First-principles data

At the r2SCAN level, Zn9Ni2Sc3 (No. 71) shows a product of resistivity and electron mean free path along the least favourable axis of 15.8 ×10⁻¹⁶ Ω m².
At the r2SCAN level, AlZr2C MAX phase shows a product of resistivity and electron mean free path along the least favourable axis of 63.0 ×10⁻¹⁶ Ω m².
At the r2SCAN level, SrIrSn3 (I4mm) shows a product of resistivity and electron mean free path along the least favourable axis of 29.9 ×10⁻¹⁶ Ω m².
At the r2SCAN level, Au3Pd2Mg2 (No. 12) shows a product of resistivity and electron mean free path along the least favourable axis of 13.9 ×10⁻¹⁶ Ω m².
According to r2SCAN, Ta3MgB8 (No. 191) has a product of resistivity and electron mean free path along the least favourable axis of 19.9 ×10⁻¹⁶ Ω m².
At the r2SCAN level, Ir8Fe3 (No. 12) shows a product of resistivity and electron mean free path along the least favourable axis of 17.9 ×10⁻¹⁶ Ω m² and a degree of spin polarization of the current of -2 %.
According to r2SCAN, GaPd5Sc6 (No. 65) has a product of resistivity and electron mean free path along the least favourable axis of 12.6 ×10⁻¹⁶ Ω m².
At the r2SCAN level, Ag14GaSn (Amm2) shows a product of resistivity and electron mean free path along the least favourable axis of 14.1 ×10⁻¹⁶ Ω m².
At the r2SCAN level, SnCuCa (No. 62) shows a product of resistivity and electron mean free path along the least favourable axis of 26.1 ×10⁻¹⁶ Ω m².
At the r2SCAN level, Ba2AuZn (Amm2) shows a product of resistivity and electron mean free path along the least favourable axis of 33.4 ×10⁻¹⁶ Ω m².
According to r2SCAN, Ag2Pt2La (No. 139) has a product of resistivity and electron mean free path along the least favourable axis of 22.7 ×10⁻¹⁶ Ω m².
According to r2SCAN, TiTa3S6 (P6322) has a product of resistivity and electron mean free path along the least favourable axis of 349 ×10⁻¹⁶ Ω m² and a degree of spin polarization of the current of 7 %.
At the r2SCAN level, InPdSr (No. 12) shows a product of resistivity and electron mean free path along the least favourable axis of 46.7 ×10⁻¹⁶ Ω m².
At the r2SCAN level, Ti6GeTe2 (No. 189) shows a product of resistivity and electron mean free path along the least favourable axis of 43.8 ×10⁻¹⁶ Ω m² and a degree of spin polarization of the current of 10 %.
According to r2SCAN, Zn3AgSr (No. 63) has a product of resistivity and electron mean free path along the least favourable axis of 23.0 ×10⁻¹⁶ Ω m².
At the r2SCAN+rVV10 level, Au2AgK3Cl9 (No. 164) shows a product of resistivity and electron mean free path along the least favourable axis of 67.4 ×10⁻¹⁶ Ω m².